Calculated properties

formula; symmetry; system; functional; remark; result; experiment
InMn2Hf3; Cmmm, No. 65; -; DFT-HSE06; doubtful: a missing or small moment may come from starting with too little spin, or none; lowest ω_opt(Γ) (< 0 if imaginary) 68.48 cm⁻¹; -
SmHI2; P6_3/mmc, No. 194; -; rev-vdW-DF2; 4f levels left out; "single-layer E_vac − E_VBM (E_vac − EF for a metal) 6.36 eV; calculated monolayer Eg,dir − Eg 0.06 eV; calculated Eg(monolayer) − Eg(bulk) 0.54 eV; vacuum level difference across the freestanding monolayer 0.00 eV"; -
MnLa2RaS5; I4/mcm, No. 140; -; DFT-r2SCAN; -; average on-site plus induced spin moment μs per Mn 4.96 μB; -
Ag10Si3S11; P-1; Si vacancy, site 2i at 0.19 0.18 0.06; r²SCAN with HSE06 band edges; -; "ε(0/2+) − Ev 0.45 eV; Ec − ε(0/2+) 1.56 eV"; -
PtS; P6_222, No. 180; -; DFT-HSE06; -; calculated direct gap Eg^dir 1.11 eV; PtS (tetragonal, B17, P42/mmc): optical gap = 0.8 eV (polycrystal)
Pd6MnTa; P4/mmm, No. 123; -; DFT-r2SCAN; -; "single-crystal elastic constant C13 154.9 GPa; single-crystal elastic constant C33 276.9 GPa; single-crystal elastic constant C44 117.1 GPa; max. atomic spin moment ms 4.364 μB; Poisson's ratio (Voigt–Reuss–Hill average) 0.305; longitudinal sound velocity vl (polycrystalline) 5.029 km s⁻¹"; -
Cu5Pt2; C2/c, No. 15; -; DFT-r2SCAN; -; "lightness in the CIE L*a*b* color space 84; CIE 1976 a* coordinate 1; CIELAB b* (+ yellow, − blue) 5; C*ab 5"; -
PtNi2; Cmcm, No. 63; -; DFT-r2SCAN; -; "volume-normalized absorption cross section of a small nanosphere in water (400–700 nm) 13 μm²/μm³; volume-normalized absorption cross section of a small nanosphere in water (700–1350 nm) 3.1 μm²/μm³"; -
Rb2CuGeCl5; Cmc21; -; r²SCAN+rVV10; -; formation energy -1.48 eV/atom; -
MoInSr2O6; P2_1/c, No. 14; -; r²SCAN+U; -; "average QTAIM atomic volume of Sr 16.1 Å^3; average QTAIM atomic volume of In 11.2 Å^3; average QTAIM atomic volume of Mo 9.2 Å^3; average QTAIM atomic volume of O 13.4 Å^3"; -
tetragonal PbTiO3(100) on orthorhombic Sr3Sn2O7(100); -; -; r²SCAN+rVV10; -; "separation work 2.93 J/m2; minimum interfacial distance 1.91 Å; interface dipole (ID) 1.88 eV"; -
orthorhombic Pd3B(010) on monoclinic ScAl3N4(010) [wurtzite (11-20)]; -; -; r²SCAN+rVV10; this method failed a lab check: work of separation; separation work 2.13 J/m2; -
K3ReO2C4N4; P-1, No. 2; holes in the valence band; r²SCAN + SOC; The holes are so heavy that they may hop rather than move in bands, which the calculation assumes; "Seebeck coefficient at 300 K and a carrier concentration of 1e+18 cm⁻³ 774 μV K⁻¹; Seebeck coefficient at 300 K and a carrier concentration of 1e+19 cm⁻³ 575 μV K⁻¹; Seebeck coefficient at 300 K and a carrier concentration of 1e+20 cm⁻³ 376 μV K⁻¹; Seebeck coefficient at 300 K and a carrier concentration of 1e+21 cm⁻³ 170 μV K⁻¹"; -
VTa5; Cmmm, No. 65; under biaxial strain of +2.25% in the (010) plane, other dimensions fixed; HISS; -; "DOS within ~0.2 eV of EF 0.965 states/eV per atom; total energy per atom referenced to zero strain 24.97 meV/atom; mean in-plane stress (negative in compression) 9.431 GPa"; -
scheelite-type VYO4; -; -; DFT-r2SCAN; -; "V–O nearest-neighbor distance 1.72 Å; Y–O nearest-neighbor distance 2.35 Å"; -
RuMnHf2; P4/mmm, No. 123; -; DFT-r2SCAN; -; magnetic moment per atom 0.45 Bohr magnetons per atom; -